Computed values

NdCu2In (Fm-3m) by r²SCAN => unscreened Drude plasma energy 4.43 eV, lowest-energy plasmon 12.44 eV, solar absorptance αs (opaque) 46 %, VLT (10 nm film) 23 %, average imaginary part of the interband relative permittivity (800–2500 nm) 25
Zn₅CuPd₆ (Cmmm) by r²SCAN => unscreened Drude plasma energy 6.61 eV, minimum unscreened plasma energy over polarizations 5.65 eV, −ε1/ε2 at 633 nm 0.44, solar absorptance αs (opaque) 33 %, VLT (10 nm film) 32 %, hyperbolic bandwidth 0.00 eV